CoCr4GaS8 (F-43m) was studied in DFT (r2SCAN) (remark: without LO-TO splitting), where its highest zone-center phonon frequency equals 382 cm⁻¹. Within optB88-vdW, tetragonal platinous sulfide is found to have a formation energy of -0.45 eV per atom. Measurements on it find a formation enthalpy of -81.6 kJ/mol, or -0.423 eV/atom (cooperite). NaH3Se2O6 (sodium trihydrogen selenite) (P21/c) was studied in DFT (r2SCAN), where its shear modulus equals 11.0 GPa, its Young's modulus equals 28.0 GPa, its Poisson ratio equals 0.27, its density equals 3.25 g/cm³, its hydrostatic bulk modulus equals 19.9 GPa and its universal anisotropy index equals 3.9. In the lab, it shows a density of 3.18 g/cm³ (298 K, X-ray density, X-ray diffraction). BF6Rh (I4/mcm) was studied in DFT (r2SCAN) (remark: the magnetic order is undecided), where its net magnetic moment equals 0.30 μB per atom. Within DFT (r2SCAN), Ni8RhY3 (R-3m) is found to have a mean Bader basin volume (Y) of 14.3 Å³, a mean Bader basin volume (Ni) of 13.9 Å³ and a mean Bader basin volume (Rh) of 19.9 Å³. F6RbZn2 (P-31m) was studied in DFT (r2SCAN), where its field gradient Vzz (Rb) equals -4.15 ×10²¹ V/m², its field gradient's asymmetry (Rb) equals 0.00, its quadrupole coupling size (Rb) equals 13.4 MHz, its highest NQR line (Rb) equals 6.71 MHz, its field gradient Vzz (Zn) equals 0.92 ×10²¹ V/m² and its field gradient's asymmetry (Zn) equals 0.00. Within r²SCAN+rVV10, F8O2SrV2 (C2/m) is found to have an electron mass within layers of 12 m_e, an electron density of states mass of 15 m_e, an effective density of conduction states at 300 K of 1.5e+21 per cm³, a distance to the next conduction band of 0.00 eV, a hole mass of 7.3 m_e and a hole mass within layers of 6.8 m_e. RaMg(CO3)2 (R-3m) was studied in DFT (r2SCAN), where its energy above hull equals 0.0 meV/atom, its cohesive energy equals 5.85 eV/atom, its density equals 4.89 g/cm³ and its formation energy with spin-orbit coupling equals -2.304 eV/atom.